Calculated properties

Within PBEsol, Na2CuAs in Cmcm is found to have a volumetric mass density of 3.74 g/cm^3.

Within r2SCAN, AlSn2PO6 in P-31c is found to have a volumetric mass density of 4.59 g/cm^3, an energy above the lowest-energy combination of other phases of 145 meV per atom and an E_coh of 5.19 eV/atom.

NpAu2 in P6/mmm, hexagonal was studied in r2SCAN, where its volumetric mass density equals 15.52 g/cm^3, its energy above the lowest-energy combination of other phases equals -96 meV per atom, its E_coh equals 4.39 eV/atom and its total density of states (TDOS) at EF equals 0.73 per eV per atom.

Within r2SCAN, K2CrS2 in Ibam, orthorhombic is found to have a volumetric mass density of 2.41 g/cm^3 and an E_coh of 3.37 eV/atom.

Within r2SCAN+rVV10, CsInTe2 in I4/mcm, tetragonal is found to have a volumetric mass density of 5.38 g/cm^3, an energy above the lowest-energy combination of other phases of -73 meV per atom and an E_coh of 3.03 eV/atom.

Within r2SCAN+U, Ca3CoMnO6 in C2/c, monoclinic is found to have a volumetric mass density of 4.32 g/cm^3 and an energy above the lowest-energy combination of other phases of -31 meV per atom.

Within r2SCAN, V4Fe3Ir4Be5 in P-43m is found to have a volumetric mass density of 10.83 g/cm^3, an E_coh of 5.40 eV/atom and a total density of states (TDOS) at EF of 0.11 per eV per atom.

3R-AgRhO2 was studied in r2SCAN+rVV10, where its volumetric mass density equals 8.00 g/cm^3, its energy above the lowest-energy combination of other phases equals 10 meV per atom and its E_coh equals 4.41 eV/atom.

BaAg2SnTe4 in I222 was studied in r2SCAN+rVV10, where its volumetric mass density equals 6.09 g/cm^3, its energy above the lowest-energy combination of other phases equals 32 meV per atom, its E_coh equals 3.39 eV/atom and its total density of states (TDOS) at EF equals 0.03 per eV per atom.

Within r2SCAN, Mg4FeH6 in Cmmm, orthorhombic is found to have a volumetric mass density of 2.51 g/cm^3, an energy above the lowest-energy combination of other phases of 67 meV per atom and an E_coh of 2.51 eV/atom.

Within r2SCAN, Th3Ni2PtAl3 in P-62m, hexagonal is found to have a volumetric mass density of 10.07 g/cm^3, an E_coh of 5.62 eV/atom and a total density of states (TDOS) at EF of 0.359 per eV per atom.

Within r2SCAN, Hf3Zr4Zn in P-6m2, hexagonal is found to have a volumetric mass density of 9.15 g/cm^3, an energy above the lowest-energy combination of other phases of 122 meV per atom, an E_coh of 5.39 eV/atom and a total density of states (TDOS) at EF of 0.79 per eV per atom.

Within optB86b-vdW, LiOH·H2O in C2/m, monoclinic is found to have a volumetric mass density of 1.53 g/cm^3 and an energy above the lowest-energy combination of other phases of -23 meV per atom. When it is measured, the density is 1.51 g/cm³ (monoclinic).

Within r2SCAN, KInS2 in I-42d, tetragonal is found to have a volumetric mass density of 3.13 g/cm^3.

Within r2SCAN+U, chromium ferrite in P-4m2, tetragonal is found to have a volumetric mass density of 5.02 g/cm^3 and an energy above the lowest-energy combination of other phases of 10 meV per atom.

iron orthogermanate in Fd-3m, cubic was studied in r2SCAN+rVV10, where its volumetric mass density equals 5.65 g/cm^3, its energy above the lowest-energy combination of other phases equals 69 meV per atom, its E_coh equals 5.21 eV/atom and its total density of states (TDOS) at EF equals 0.51 per eV per atom. In the lab, Fe2GeO4 (Fd-3m) shows a density of 5.55 g/cm³ (spinel).